Computed values

Compound; Space group; Functional; Remark; Result
Mg2IrZn; Fm-3m; r2SCAN+rVV10; -; magnetic moment 0.00 μB per formula unit
BeMoO4; C2221; DFT (r2SCAN); -; magnetic moment per formula unit 0.00 μB
AlOCl; Pmmn; HSE06+D3; -; total spin moment 0.00 μB per formula unit
Hf2N2S; P-3m1; hybrid DFT (HSE06); -; net magnetic moment per formula unit 0.00 μB
MnRh2S4; Fd-3m; r2SCAN+rVV10; -; magnetic moment per formula unit 0.00 μB
Cu2ZrSn; P63/mmc; DFT (r2SCAN); -; net moment 0.00 μB/formula unit
Sn2IrO6; R-3m; r2SCAN+rVV10; -; total magnetic moment 0.53 μB per formula unit
NiCoAl2; P4/mmm; DFT-PBE; -; net magnetic moment 0.53 μB/formula unit
Fe6SnBi; P-6m2; DFT-PBE; another spin order may be lower; total magnetic moment per formula unit 14.35 μB
HgCd3Zn2Te2Se4; Pm; r2SCAN+rVV10; -; magnetic moment per formula unit 0.00 μB
RbKAu2Te2; Pmma; DFT (r2SCAN); -; total magnetic moment 0.00 μB per formula unit
V2SSe3; P3m1; DFT (r2SCAN); another spin order may be lower; net magnetic moment 1.88 μB per formula unit
ScTa3N6; P21/c; DFT (r2SCAN); -; total magnetic moment 0.00 μB per formula unit
Au2Cd3In; P3m1; DFT (r2SCAN); -; magnetic moment per formula unit 0.00 μB
VFe2ZnN; P4/mmm; DFT (r2SCAN); not the ground state; net moment per formula unit 5.75 μB
MnNbS3; R32; r2SCAN+rVV10; -; net moment 0.00 μB per formula unit
Li3RuO4; P2/c; DFT (r2SCAN); -; net moment per formula unit 0.00 μB
Rb2CdPuO6; Fm-3m; DFT (r2SCAN); -; magnetic moment per formula unit 2.0 μB
NbNi12Ga3; P4/mmm; DFT-PBE; -; total spin moment per formula unit 1.39 μB
Mn2FeVO6; R3; r2SCAN+U; -; total spin moment 5.0 μB/formula unit
Nb3MoSeS7; R3m; r2SCAN+rVV10; -; magnetic moment 2.42 μB/formula unit
Rb2MnF4; Fmmm; hybrid DFT (HSE06); -; magnetic moment per formula unit 0.00 μB
NiVP2O8; P21/m; PBE+U; other calculations of this phase find no net moment; magnetic moment per formula unit 1.00 μB
La2MgIr2; C2/c; DFT (r2SCAN); -; total spin moment 0.00 μB/formula unit
BaH2; Pnma; r2SCAN+rVV10; -; magnetic moment 0.00 μB per formula unit
double perovskite Sr2FeReO6; Fm-3m; r2SCAN+U; -; magnetic moment 3.0 μB per formula unit
FeTe2O5Br; P21/c; PBE+U; in its own antiferromagnetic order; net moment 0.00 μB/formula unit
NiPtSi2; Pmn21; DFT (r2SCAN); -; magnetic moment per formula unit 0.00 μB
YScO3; Ibca; hybrid DFT (HSE06); -; magnetic moment per formula unit 0.00 μB
CsRh8Si8; P4/m; DFT (r2SCAN); -; magnetic moment 0.00 μB/formula unit
ZrSb; Cmcm; rev-vdW-DF2; -; total magnetic moment 0.00 μB/formula unit
Zr3Cu4Ge4; Immm; DFT-PBEsol; -; magnetic moment per formula unit 0.00 μB